[r²SCAN+rVV10] CdZn₄SSe₄ (space group I-4m2, tetragonal): volume of the conventional unit cell = 457.2 Å³, number of formula units Z = 2
[r²SCAN+rVV10] CsAuBr2 (space group I4/mcm): cell volume (16 atoms) = 587.4 Å³
[PET-OMat-S (machine-learned potential)] Ti₂Nb₂MoNi (space group P4mm, tetragonal): unit cell volume = 96.06 Å³, number of atoms in the cell = 6, volume per atom = 16.01 Å³
[PBE+D3(BJ)] Ti₃O₄Te₂ (space group P-3m1, trigonal): cell volume = 136.9 Å³, number of formula units Z = 1
[HSE06] AgPN₂ (space group I-42d, tetragonal): volume of the conventional unit cell (Z = 4) = 176.0 Å³
[PBEsol] PbSnOF2 (space group Pmmn): conventional cell volume = 354.1 Å³, number of formula units Z = 4
[r²SCAN] EuCl2 (space group Pnma): unit cell volume = 302.3 Å³, number of atoms in the cell = 12
[rev-vdW-DF2] BiTcO5 (space group P-1): cell volume V = 460.6 Å³, number of atoms in the cell = 28
[r²SCAN] Cr3RuN (space group Pm-3m): unit-cell volume (5 atoms) = 58.95 Å³
[PBEsol] Ta₃Si₄As₂ (space group C222, orthorhombic): unit cell volume = 268.8 Å³, number of formula units Z = 2
[AM05] YAlO3 (space group R-3): cell volume V (hexagonal axes) = 338.4 Å³, number of atoms in the cell = 30
[PBEsol] ZrAuGa (space group C2/m, monoclinic): unit cell volume (12 atoms) = 214.5 Å³
[r²SCAN] MnFeNi (space group P3m1, trigonal): unit cell volume (3 atoms) = 31.01 Å³
[HSEsol] NaLi₃TiSe₄ (space group P-43m, cubic): cell volume = 229.0 Å³, number of formula units Z = 1, volume per atom = 25.44 Å³
[r²SCAN] FeIr (space group R-3m, rhombohedral): conventional cell volume (hexagonal axes) = 79.80 Å³, number of formula units Z = 3, volume per atom = 13.30 Å³
[r²SCAN] Ti₅ZnGa₂ (space group I4/mcm, tetragonal): unit cell volume (Z = 4) = 514.9 Å³